First-principles data

yttrium iridium palladium germanide YIrPdGe2 [I-4m2] by r²SCAN => interband imaginary permittivity ε″ at 0.5 eV 76, interband imaginary permittivity ε″ at 0.75 eV 45, interband imaginary permittivity ε″ at 1 eV 27, interband imaginary permittivity ε″ at 1.25 eV 28, interband imaginary permittivity ε″ at 1.5 eV 20, interband imaginary permittivity ε″ at 2 eV 14
Ba-Ni-Ir-Cu compound BaNiIrCu [R3m] by r²SCAN => interband imaginary permittivity ε″ at 3 eV 11, interband imaginary permittivity ε″ at 5 eV 4.9
strontium gallium germanide SrGa2Ge2 [Pnma] by r²SCAN => interband imaginary permittivity ε″ at 3 eV 24, interband imaginary permittivity ε″ at 5 eV 7.4
Er-Mn compound ErMn2 [P63/mmc] by r²SCAN => interband imaginary permittivity ε″ at 3 eV 11, interband imaginary permittivity ε″ at 5 eV 6.1
SrPdBN [P4/nmm] by r²SCAN => interband imaginary permittivity ε″ at 0.5 eV 18, interband imaginary permittivity ε″ at 0.75 eV 42, interband imaginary permittivity ε″ at 1 eV 11, interband imaginary permittivity ε″ at 1.25 eV 6.2, interband imaginary permittivity ε″ at 1.5 eV 5.1, interband imaginary permittivity ε″ at 2 eV 5.9
manganese iron nickel silicide MnFeNiSi [F-43m] by r²SCAN => interband imaginary permittivity ε″ at 3 eV 15, interband imaginary permittivity ε″ at 5 eV 10
barium gold antimonide Ba3Au4Sb4 [Immm] by r2SCAN+rVV10 => interband imaginary permittivity ε″ at 3 eV 11, interband imaginary permittivity ε″ at 5 eV 7.0
Ca-Au-Bi compound Ca3Au2Bi2 [Cmmm] by r2SCAN+rVV10 => interband imaginary permittivity ε″ at 0.5 eV 29, interband imaginary permittivity ε″ at 0.75 eV 11, interband imaginary permittivity ε″ at 1 eV 7.6, interband imaginary permittivity ε″ at 1.25 eV 7.7, interband imaginary permittivity ε″ at 1.5 eV 10, interband imaginary permittivity ε″ at 2 eV 12
TaPd8 [I4/mmm] by r²SCAN => interband imaginary permittivity ε″ at 0.5 eV 67, interband imaginary permittivity ε″ at 0.75 eV 45, interband imaginary permittivity ε″ at 1 eV 35, interband imaginary permittivity ε″ at 1.25 eV 32, interband imaginary permittivity ε″ at 1.5 eV 31, interband imaginary permittivity ε″ at 2 eV 27
La-Ru-Zn compound La2RuZn2 [C2/m] by r²SCAN => interband imaginary permittivity ε″ at 3 eV 12, interband imaginary permittivity ε″ at 5 eV 5.8
Y-Ag-Al compound YAg2Al [Fm-3m] by r²SCAN => interband imaginary permittivity ε″ at 3 eV 9.3, interband imaginary permittivity ε″ at 5 eV 7.3
yttrium rhodium indium boride Y2Rh5InB2 [P4/mbm] by r²SCAN => interband imaginary permittivity ε″ at 0.5 eV 41, interband imaginary permittivity ε″ at 0.75 eV 47, interband imaginary permittivity ε″ at 1 eV 32, interband imaginary permittivity ε″ at 1.25 eV 23, interband imaginary permittivity ε″ at 1.5 eV 20, interband imaginary permittivity ε″ at 2 eV 19
Ni-Au-Bi compound Ni3AuBi8 [R-3] by r²SCAN => interband imaginary permittivity ε″ at 0.5 eV 100, interband imaginary permittivity ε″ at 0.75 eV 86, interband imaginary permittivity ε″ at 1 eV 64, interband imaginary permittivity ε″ at 1.25 eV 49, interband imaginary permittivity ε″ at 1.5 eV 43, interband imaginary permittivity ε″ at 2 eV 29
calcium platinum germanide Ca5Pt2Ge [I4/mcm] by r²SCAN => interband imaginary permittivity ε″ at 0.5 eV 49, interband imaginary permittivity ε″ at 0.75 eV 25, interband imaginary permittivity ε″ at 1 eV 11, interband imaginary permittivity ε″ at 1.25 eV 11, interband imaginary permittivity ε″ at 1.5 eV 18, interband imaginary permittivity ε″ at 2 eV 15
Ni-Ir compound Ni2Ir [Cmcm] by r²SCAN => interband imaginary permittivity ε″ at 3 eV 18, interband imaginary permittivity ε″ at 5 eV 4.9
yttrium scandium phosphide YScP [I4/mmm] by r²SCAN => interband imaginary permittivity ε″ at 0.5 eV 20, interband imaginary permittivity ε″ at 0.75 eV 16, interband imaginary permittivity ε″ at 1 eV 17, interband imaginary permittivity ε″ at 1.25 eV 15, interband imaginary permittivity ε″ at 1.5 eV 14, interband imaginary permittivity ε″ at 2 eV 10
lanthanum bismuth telluride La10Bi3Te3 [P-62m] by r2SCAN+rVV10 => interband imaginary permittivity ε″ at 0.5 eV 39, interband imaginary permittivity ε″ at 0.75 eV 33, interband imaginary permittivity ε″ at 1 eV 29, interband imaginary permittivity ε″ at 1.25 eV 21, interband imaginary permittivity ε″ at 1.5 eV 16, interband imaginary permittivity ε″ at 2 eV 7.8
barium copper silicide BaCu2Si3 [Cmcm] by r²SCAN => interband imaginary permittivity ε″ at 3 eV 15, interband imaginary permittivity ε″ at 5 eV 7.0
lanthanum iridium palladium germanide La2IrPdGe4 [Amm2] by r²SCAN => interband imaginary permittivity ε″ at 0.5 eV 41, interband imaginary permittivity ε″ at 0.75 eV 38, interband imaginary permittivity ε″ at 1 eV 26, interband imaginary permittivity ε″ at 1.25 eV 20, interband imaginary permittivity ε″ at 1.5 eV 16, interband imaginary permittivity ε″ at 2 eV 13
hafnium palladium germanide Hf6PdGe2 [P-62m] by r²SCAN => interband imaginary permittivity ε″ at 0.5 eV 80, interband imaginary permittivity ε″ at 0.75 eV 44, interband imaginary permittivity ε″ at 1 eV 21, interband imaginary permittivity ε″ at 1.25 eV 21, interband imaginary permittivity ε″ at 1.5 eV 27, interband imaginary permittivity ε″ at 2 eV 23
Sc2VB6 [P6/mmm] by r²SCAN => interband imaginary permittivity ε″ at 3 eV 10, interband imaginary permittivity ε″ at 5 eV 8.1
LaMgAg4Zn2 [R-3m] by r²SCAN => interband imaginary permittivity ε″ at 3 eV 7.3, interband imaginary permittivity ε″ at 5 eV 4.9
Y-Rh-Pd-Sn compound YRhPdSn [F-43m] by r²SCAN => interband imaginary permittivity ε″ at 3 eV 8.5, interband imaginary permittivity ε″ at 5 eV 11
La6SbAs2S3 [C2/m] by r2SCAN+rVV10 => interband imaginary permittivity ε″ at 3 eV 6.1, interband imaginary permittivity ε″ at 5 eV 6.7